Computed values

Ni7Ga2O10 (space group P-1) | HSE06 | unit cell volume: 180.5 Å³ | number of atoms in the cell: 19
L10 VPt | HSE06 | volume of the unit cell: 27.64 Å³ | number of atoms in the cell: 2
Rb2YGaBr6 (space group R-3) | r2SCAN | unit cell volume (hexagonal axes): 1112 Å³ | number of formula units Z: 3 | volume per atom: 37.06 Å³
cubic Be₄TeO₇ (space group F4̄3m) | PBEsol | cell volume (48 atoms): 439.8 Å³
orthorhombic sodium thallium chromium oxide (NaTlCrO₃) (space group Pna2₁) | PBE+U | unit cell volume (24 atoms): 383.3 Å³
hexagonal potassium tantalum selenide (KTaSe₃) (space group P6₃mc) | r2SCAN | unit cell volume: 287.3 Å³ | number of formula units Z: 2
CdSn2ZnO4 (space group Cmmm) | SevenNet-0 (machine-learned potential) | unit cell volume: 240.5 Å³ | number of formula units Z: 2
orthorhombic Nb₂Ru intermetallic (space group Fmmm) | optB86b-vdW | unit cell volume: 198.8 Å³ | number of atoms in the cell: 12
TaNb2C2 (space group R-3m) | BEEF-vdW | unit cell volume (hexagonal axes, Z = 3): 194.4 Å³ | volume per atom: 12.96 Å³
monoclinic silver ruthenium fluoride (AgRuF₇) (space group C2/c) | r2SCAN | unit cell volume: 586.8 Å³ | number of formula units Z: 4 | volume per atom: 16.30 Å³
Rh6CuNiAl4 (space group I4/mmm) | HSE06 | volume of the unit cell (24 atoms): 311.9 Å³
CdMg2SSe2 (space group Imm2) | MACE-MPA-0 (machine-learned potential) | cell volume V: 321.7 Å³ | number of formula units Z: 2 | volume per atom: 26.81 Å³
zinc-blende BP | PET-OMAD-S+D3(BJ) (machine-learned potential) | cell volume V (Z = 4): 90.23 Å³
α-Ta5Si3 (space group I4/mcm) | optB88-vdW | unit-cell volume: 513.0 Å³ | number of formula units Z: 4
tetragonal niobium cobalt silicide (Nb₄CoSi) (space group P4/mcc) | PBE | cell volume (12 atoms): 194.2 Å³ | volume per atom: 16.18 Å³
monoclinic Co₄Ni₃Ag intermetallic (space group P2/m) | PBEsol | unit-cell volume: 89.66 Å³ | number of atoms in the cell: 8 | volume per atom: 11.21 Å³